Au3 Sn3 Sr1 (space group Pmmn) by r2SCAN => unit cell volume (14 atoms) 337.4 Å³, volume per atom 24.10 Å³
Au1 O1 Se1 Y1 (space group P2₁) by r2SCAN => unit cell volume 358.7 Å³, number of atoms in the cell 16, volume per atom 22.42 Å³
Ti3 Zn1 (space group Pm3̄m) by MACE-MPA-0 (machine-learned potential) => unit cell volume (4 atoms) 64.63 Å³
BePbP2 (space group R3m) by PBEsol => unit cell volume (hexagonal axes) 248.8 Å³, number of atoms in the cell 12
Hf1 V1 Zn2 (space group Fm3̄m) by r2SCAN => unit cell volume (Z = 4) 257.4 Å³
C2 N3 Nb5 (space group P6̄m2) by LAK => unit cell volume (Z = 1) 114.0 Å³, volume per atom 11.40 Å³
Ac1 Li2 Na1 P2 (space group P3̄m1) by r2SCAN => unit cell volume (Z = 1) 121.6 Å³
ditantalum pentoxide (space group Pbam) by PBE => unit cell volume (Z = 2) 246.2 Å³
SrPd2SnBi (space group P4/nmm) by r2SCAN => unit cell volume 242.4 Å³, number of atoms in the cell 10, volume per atom 24.24 Å³
Bi2 O6 Sn1 Zn1 (space group R3) by r²SCAN+D3(BJ)-ATM => unit cell volume (hexagonal axes) 400.3 Å³, number of formula units Z 3
Br6 Cd1 Os1 (space group R3̄) by SevenNet-0 (machine-learned potential) => unit cell volume (hexagonal axes) 722.4 Å³, number of formula units Z 3
Au3 V1 (space group P6₃/mmc) by CHGNet 0.3.0 (machine-learned potential) (remark: not the ground state) => unit cell volume (Z = 2) 136.9 Å³
Cs2CdS2 (space group Ibam) by MS1 => unit cell volume 722.8 Å³, number of formula units Z 4
NiO (space group P42/mnm) by PBEsol => unit cell volume 86.50 Å³, number of formula units Z 4
Na4Mo3S8 (space group R3m) by LDA => unit cell volume (hexagonal axes, 45 atoms) 783.0 Å³
Nb1 Sb1 Sc2 (space group Ama2) by r2SCAN => unit cell volume 333.6 Å³, number of formula units Z 4, volume per atom 20.85 Å³
Ca12Al14O33 (space group I-4) by AM05 => unit cell volume 1723 Å³, number of formula units Z 2, volume per atom 14.60 Å³
chromium monosilicide (space group Pm3̄m) by PET-OMat-S (machine-learned potential) => unit cell volume 24.14 Å³, number of formula units Z 1
ZrVAg (space group P4/nmm) by HISS+SOC => unit cell volume (6 atoms) 107.4 Å³
niobium(IV) sulfide (space group Cm) by HSE06+D3(BJ) => unit cell volume 108.5 Å³, number of formula units Z 2
Ge4 Ni2 Pt1 Ru1 (space group Pm) by PBE => unit cell volume (8 atoms) 120.4 Å³, volume per atom 15.05 Å³
ZnBe2Te3 (space group Cmc21) by r²SCAN+rVV10 => unit cell volume (Z = 4) 579.6 Å³
Cu1 Ga1 Hg2 Te4 (space group I4̄2m) by r2SCAN => unit cell volume (16 atoms) 499.2 Å³
CdZnSSe (space group P63mc) by vdW-DF-C09 => unit cell volume 192.4 Å³, number of formula units Z 2
Ba1 Cd7 Pt2 (space group P6/mmm) by r2SCAN => unit cell volume 226.9 Å³, number of formula units Z 1
Ti2HgSn (space group Pmmm) by PBEsol => unit cell volume 72.80 Å³, number of atoms in the cell 4
Hf7 In1 Pd8 Sn7 V1 (space group F4̄3m) by r2SCAN => unit cell volume 2004 Å³, number of formula units Z 4
S1 Ta1 Te1 (space group P6̄m2) by rev-vdW-DF2 => unit cell volume (Z = 2) 134.8 Å³
Ba1 Ge1 La1 Si1 (space group Cmc2₁) by r2SCAN => unit cell volume (16 atoms) 475.8 Å³, volume per atom 29.74 Å³
In2Cr3O8 (space group C2/m) by r²SCAN+U => unit cell volume 290.2 Å³, number of formula units Z 2
Ga3 In1 Pd18 Ta2 (space group I4/mmm) by MACE-MPA-0 (machine-learned potential) => unit cell volume 747.2 Å³, number of formula units Z 2
Pt3Ge2 (space group Cmcm) by SevenNet-0 (machine-learned potential) => unit cell volume 332.6 Å³, number of formula units Z 4